DFT results

According to r²SCAN + spin-orbit coupling, As₄S₉Sr₃ (No. 33) has a valence-band spin splitting of 0.00 meV and a SOC-induced conduction-band spin splitting of 0.00 meV. At the DFT-r2SCAN level, YMg2Zn2 (I4/mmm) shows a lightness in the CIE L*a*b* color space of 84, a CIELAB a* of 1, a b* value of 11 and a C* (CIELAB color) of 11.